Computed values

crystal  space group  method  result
Ti4O7  #1  HSE06  ε_∞ 7.24; optical index n 2.69; birefringence magnitude 0.468; sub-bandgap reflectance 0.210; electronic contribution to the polarizability 19.1 Å³ per formula unit
Na2HPO3  #14  r2SCAN  ε_∞ 2.34; ionic permittivity 3.12; optical index n 1.53; birefringence magnitude 0.005; sub-bandgap reflectance 0.044; electronic contribution to the polarizability 6.15 Å³ per formula unit
MnBa2Ge2O7  #113  HSE06  ε_∞ 3.00; optical index n 1.73; birefringence magnitude 0.001; sub-bandgap reflectance 0.072; electronic contribution to the polarizability 19.2 Å³ per formula unit
RbFe3(SeO4)2(OH)6  R-3m  r²SCAN+U and HSE06  ε_∞ 3.22; ionic permittivity 4.66; optical index n 1.80; birefringence magnitude 0.072; sub-bandgap reflectance 0.081; electronic contribution to the polarizability 29.2 Å³ per formula unit
BiAsO3  #34  r2SCAN  ε_∞ 4.72
K2Hf3O6(O2)  P21/m  r²SCAN0  ε_∞ 2.71; lowest optical phonon frequency at Γ 70 cm⁻¹; highest Γ-point phonon frequency including LO–TO splitting 964 cm⁻¹
IrAsS3  #62  HSE06+D3  ε_∞ 12.72; lowest optical phonon frequency at Γ 54 cm⁻¹; highest Γ-point phonon frequency including LO–TO splitting 424 cm⁻¹
LaCa2SbO6  #14  r2SCAN  ε_∞ 3.80; ionic permittivity 28.1; optical index n 1.95; birefringence magnitude 0.047; sub-bandgap reflectance 0.103; electronic contribution to the polarizability 16.1 Å³ per formula unit
KCuZrS3  Cmcm  r2SCAN  ε_∞ 7.10; ionic permittivity 28.5; optical index n 2.66; birefringence magnitude 0.862; sub-bandgap reflectance 0.206; electronic contribution to the polarizability 20.8 Å³ per formula unit
Bi2Sr2Ba2O  #139  HSE06  ε_∞ 8.26; optical index n 2.87; birefringence magnitude 0.211; sub-bandgap reflectance 0.234; electronic contribution to the polarizability 39.8 Å³ per formula unit
zircon-type VTmO4  -  r2SCAN  ε_∞ 4.02; ionic permittivity 7.29; optical index n 2.01; birefringence magnitude 0.186; sub-bandgap reflectance 0.112; electronic contribution to the polarizability 9.18 Å³ per formula unit
GaLi3Cs2O4  #72  HSE06  ε_∞ 3.12; optical index n 1.77; birefringence magnitude 0.024; sub-bandgap reflectance 0.077; electronic contribution to the polarizability 14.7 Å³ per formula unit
MnCs2O4  #62  r²SCAN+U and HSE06  ε_∞ 2.85; ionic permittivity 4.47; optical index n 1.69; birefringence magnitude 0.026; sub-bandgap reflectance 0.065; electronic contribution to the polarizability 13.5 Å³ per formula unit
RuP3O9  #15  HSE06  ε_∞ 2.97; optical index n 1.72; birefringence magnitude 0.018; sub-bandgap reflectance 0.070; electronic contribution to the polarizability 15.3 Å³ per formula unit
HoCsSiS4  #19  HSE06  ε_∞ 4.22; optical index n 2.05; birefringence magnitude 0.191; sub-bandgap reflectance 0.119; electronic contribution to the polarizability 22.6 Å³ per formula unit
PtCa2O4  #55  r2SCAN  ε_∞ 4.83; ionic permittivity 6.14; optical index n 2.20; birefringence magnitude 0.377; sub-bandgap reflectance 0.140; electronic contribution to the polarizability 11.8 Å³ per formula unit